When a ZnSnAs2(110)/BAs(110) junction is calculated with r²SCAN+rVV10, the ideal work of separation is 1.34 J m⁻², the d_min (film–substrate) is 2.05 Å and the interfacial dipole shift is -0.64 eV.

We ran TM on AlMo6Si (Pm-3) and found that its density of states within about 0.2 eV of the Fermi energy is 0.498 states/eV per atom.

We ran r²SCAN+rVV10 shifted to the HSE06 gap on ScK3S3 (C2/m) and found that its direct absorption edge (α = 1 μm⁻¹) is 4.10 eV, its calculated absorption onset relative to the band gap is 0.45 eV, its direct absorption edge (α = 10 μm⁻¹) is 4.71 eV, its absorption coefficient at 589 nm from direct transitions is 0.00 per μm and its maximum theoretical PV efficiency for a 0.5-micrometer-thick absorber (direct absorption only) is 0.1 %.

We ran DFT-PBEsol on Mn6GaGe (P4/mmm) (+1% biaxial strain in the (100) plane) and found that its average volume per atom is 12.1 Å3/atom.

When Fe0.65Co0.18Nb0.17 glass is calculated with DFT-r2SCAN (remark: a learned potential made the glass), the cv (harmonic, 500 K) is 0.386 J/(g K) and the cv (harmonic, 600 K) is 0.390 J/(g K).

We ran DFT-r2SCAN on a (11-21)-oriented surface of niobium digermanide (P6_222) (outermost layer NbGe2, subsurface NbGe2 and NbGe2) and found that its work function φ is 4.32 eV.

We ran DFT-r2SCAN on Zr6O2N (Pnnm) and found that its calculated VBM–CBM gap is 0.00 eV.

When HfLa2O5 (Cmcm) is calculated with DFT-r2SCAN, the ε(0) is 15.2.

When Sn2Pt7YP2 (I4/mmm) is calculated with DFT-r2SCAN, the real permittivity ε′ at 633 nm is 6.0 and the imaginary part of the dielectric function at 633 nm is 25.

When TaNb2WSe8 (Imm2) is calculated with r²SCAN+rVV10, the average volume per atom is 21.7 Å3/atom.

We ran PBE0 on a vacancy–N defect pair (Va_In–N_O) in indium gallium zinc oxide (P2/m) (an ordered alloy) (remark: N_O–v_In(+2) may not be converged) and found that its (+1/+2) thermodynamic transition level above the valence band edge is 2.59 eV.

When a (10-1)-oriented surface of In3BiS6 (P2_1/m) (outermost layer S, subsurface S and In, from the bulk band edges) is calculated with r²SCAN+rVV10, the E_vac − E_VBM is 6.80 eV.

We ran DFT-r2SCAN on ScCdLiCl6 (P-31c) and found that its average volume per atom is 23.4 Å3/atom.

We ran r²SCAN+rVV10 on GeSbCl (P2/m) and found that its electron mass parallel to the b-axis is 0.18 m₀, its me* (7° from [100]) is 0.24 m₀ and its electron effective mass at 7° from the normal to the ab plane is 1.4 m₀.

We ran r²SCAN+rVV10 on Hg2TlKCl8 (P-1) and found that its formation energy per atom is -1.09 eV/atom.

We ran DFT (LDA) on O incorporated on the N sublattice in TiZr3N (R-3m) (1 in 7) (remark: doubtful: it includes the strain energy of another functional's geometry) and found that its substitution energy E_sub is -1.93 eV.

When Y3Zn4Al2 (C2/m) is calculated with DFT-r2SCAN, the CIELAB lightness L* is 73, the a* (CIELAB colour) is 7, the CIELAB yellow-blue coordinate b* is 11 and the CIELAB chroma C* is 13.

We ran DFT-r2SCAN on a (001)-oriented surface of Al3Y2Si2 (C2/m) (outermost layer a half-occupied layer of Al, subsurface Al and Y) and found that its γ_surf is 1.16 J m⁻².

When a SrN2O6(100)/MgAl2O4(100) junction is calculated with r²SCAN+rVV10, the d_min (film–substrate) is 1.90 Å.

When hole carriers in ZnKB3O6 (P-1) is calculated with HSE06 + spin-orbit coupling, the Seebeck coefficient α for a doping density of 1e+18/cm³ at 900 K is 808 uV/K, the Seebeck coefficient α for a doping density of 1e+19/cm³ at 900 K is 610 uV/K, the Seebeck coefficient α for a doping density of 1e+20/cm³ at 900 K is 411 uV/K and the Seebeck coefficient α for a doping density of 1e+21/cm³ at 900 K is 214 uV/K.

We ran r²SCAN+rVV10 shifted to the HSE06 gap on silicon(IV) selenide (P-4m2) and found that its n(E ⊥ c) at 589 nm is 2.67 and its index of refraction for c-polarized light (589 nm) is 2.60.

We ran DFT-HSE06 on a (110)-oriented surface of caesium silver antimony chloride double perovskite (Fm-3m) (outermost layer a half-occupied layer of Cl, subsurface Cs2AgSbCl2, from the bulk band edges) and found that its E_vac − E_VBM is 6.12 eV.

We ran SCAN on C15 CaAl2 (Fd-3m) and found that its C33 is 122 GPa, its C44 is 40.8 GPa and its C66 is 40.8 GPa.

When AgPtAuF6 (P-31c) is calculated with DFT-r2SCAN, the pressure derivative of the band gap is -7.1 meV/GPa, the calculated dE_g/d ln V is 0.20 eV, the calculated aV (lowest direct gap) is 0.20 eV and the bulk modulus under hydrostatic loading is 27.8 GPa.